Simulation summary

crystal & space group & case & functional & remark & result \\
\hline
Y$_2$Te$_5$O$_{13}$ & P$\bar{1}$ & - & HSE06 with spin-orbit coupling where it matters, averaged at 300 K, over all directions & - & mean hole mass in HSE06 3.37 mₑ \\
Ag$_6$Te$_2$Se & C2/m & - & HSE06 + SOC & - & undoped conductivity over relaxation time (300 K) 0.23 ×10¹⁸ per Ω m s; undoped conductivity over relaxation time (600 K) 1.2 ×10¹⁸ per Ω m s; undoped conductivity over relaxation time (900 K) 2.7 ×10¹⁸ per Ω m s \\
bismuth diselenide (BiSe$_2$) & C2/m & - & r2SCAN shifted to the HSE06 gap + SOC & - & calculated onset above band gap 0.33 eV; onset of direct absorption at 10 per μm 1.04 eV; direct absorption at 589 nm 39 per μm; efficiency of an ideal solar cell 0.5 μm thick by direct absorption 8.9 % \\
K$_{2}$O$_{9}$Si$_{3}$Ti & P6$_{3}$/m & - & DFT-r2SCAN & - & elastic constant (C11) 143 GPa; elastic constant (C12) 25.2 GPa; elastic constant (C13) 49.3 GPa; elastic constant (C33) 202 GPa; elastic constant (C44) 35.1 GPa \\
potassium electro-sodalite (Al$_3$K$_4$Si$_3$O$_{12}$) & - & at 300 K & DFT-r2SCAN & - & frequency below which heat is carried in 100 nm grains (50%) 67 cm-1; frequency below which heat is carried in 100 nm grains (90%) 446 cm-1 \\
GdTlNa$_2$O$_4$ & Fmmm & - & DFT-r2SCAN & - & sizes of spin moments (with spin-orbit coupling, Gd) 6.80 μB \\
Ga$_2$CaSb$_2$ & R$\bar{3}$m & - & r2SCAN+rVV10 & - & nearest neighbours (Ga–Ga) 2.43 Å; nearest neighbours (Ga–Sb) 2.69 Å; nearest neighbours (Ca–Sb) 3.21 Å \\
Y6Ge2As3Te & C2/m & - & r2SCAN+rVV10 & - & mean Bader basin volume (Y) 16.0 Å³; mean Bader basin volume (Ge) 35.2 Å³; mean Bader basin volume (As) 33.7 Å³; mean Bader basin volume (Te) 37.8 Å³ \\
Mg2AgGa2Al2 & C2/m & - & DFT-r2SCAN & - & colour CIELAB (L*) 88; colour CIELAB (a*) 0.00; colour CIELAB (b*) -2; colour CIELAB (C*) 2 \\
C$_8$H$_{10}$N$_4$O$_4$S & P$\bar{1}$ & - & r2SCAN+rVV10 shifted to the HSE06 gap & - & refractive index at long wavelengths 1.86; electronic permittivity 3.45; refractive index at 589 nm 1.95; birefringence at long wavelengths 0.424; birefringence at 589 nm 0.520; onset of direct absorption at 1 per μm 2.56 eV \\
RhCaLiF$_6$ & P$\bar{3}$1c & - & r2SCAN shifted to the HSE06 gap & - & refractive index at 589 nm (across c) 1.57; refractive index at 589 nm (along c) 1.56 \\
a-Ta$_{18.3}$Y$_{14.4}$O$_{67.3}$ & - & - & r2SCAN+rVV10 & a learned potential made the glass & density 7.054 g/cm³; Young's modulus 104 GPa; mean coordination of the cations 6.34; mean bond length 2.144 Å; formation energy -3.41 eV/atom \\